First-principles data

Within r2SCAN with HSE06 band edges, a native O interstitial (O_i) in orthorhombic lead tetraborate (PbB4O7) in Pmn2_1, orthorhombic (Δμ at the growth limit of lowest defect ΔH_f) is found to have a defect formation energy of the +2 charge state for E_F at the valence band edge of 2.91 eV, a defect formation energy of the +1 charge state for E_F at the valence band edge of 3.34 eV, a defect formation energy of the 0 charge state for E_F at the valence band edge of 4.20 eV and a defect formation energy of the -2 charge state for E_F at the valence band edge of 10.34 eV.
Within r²SCAN, orthorhombic Sr3Pd2Au9 in Immm, orthorhombic is found to have a mean Bader basin volume V_Bader of Sr of 18.0 Å3, a mean Bader basin volume V_Bader of Pd of 18.4 Å3 and a mean Bader basin volume V_Bader of Au of 23.7 Å3.
Within r2SCAN+rVV10, kermesite (antimony oxysulfide) (T = 300 K) is found to have a κ-weighted median phonon group velocity for transport along the most conductive direction of 1.8 km/s and a median lifetime of the phonons responsible for heat conduction along the easiest heat-flow direction of 7.2 ps.
Within HSE06, tetragonal CaMnO2 in P4/mmm, tetragonal is found to have a computed VBM–CBM gap of 3.72 eV.
Within r2SCAN + SOC, chalcopyrite BeSnP2 is found to have a ratio of electrical conductivity to relaxation time at 600 K without doping of 7.4e-05 ×10¹⁸ per Ω m s and a ratio of electrical conductivity to relaxation time at 900 K without doping of 0.0068 ×10¹⁸ per Ω m s.
Within r²SCAN, In4Al2NAs5 in Pm is found to have an average nearest-neighbor distance at the 4-coordinate As site of 2.556 Å.
Within r2SCAN+rVV10, monoclinic RbPaCl5 in C2/c, monoclinic is found to have an average volume per atom of 31.4 Å3/atom.
a cubic Si(110)/cubic YNiBi(110) heterostructure was studied in r2SCAN+rVV10 with HSE06 band edges, where its ΔE_v (Si relative to YNiBi) equals -0.17 eV and its ΔE_c (Si relative to YNiBi) equals 0.73 eV.
Within r²SCAN, CsNa2Cl3 in P-3m1 is found to have a C13 of 16.41 GPa, a C33 of 40.93 GPa, a C44 of 17.08 GPa, a Poisson's ratio (Voigt–Reuss–Hill average) of 0.269, a polycrystalline longitudinal sound velocity of 3.630 km/s and a transverse acoustic velocity v_T in polycrystalline form of 2.041 km/s.
rhombohedral ferric hypophosphite (Fe(H2PO2)3) in R-3, rhombohedral was studied in r2SCAN+rVV10, where its m* of holes parallel to the (001) plane equals 6.2 m_0 and its hole effective mass along the c axis equals 5.6 m_0.
cubic strontium hexaboride (SrB6) in Pm-3m, cubic was studied in r2SCAN+rVV10, where its atomization energy per atom equals 6.21 eV atom⁻¹.
Within r2SCAN + SOC, electron transport in triclinic CsC4O3N2H4I in P-1, triclinic (remark: The electrons are so heavy that they may hop rather than move in bands, which the calculation assumes) is found to have a thermoelectric power at 900 K and a carrier density of 1e+18 cm⁻³ of -756 μV/K, a thermoelectric power at 900 K and a carrier density of 1e+19 cm⁻³ of -558 μV/K, a thermoelectric power at 900 K and a carrier density of 1e+20 cm⁻³ of -358 μV/K and a thermoelectric power at 900 K and a carrier density of 1e+21 cm⁻³ of -154 μV/K.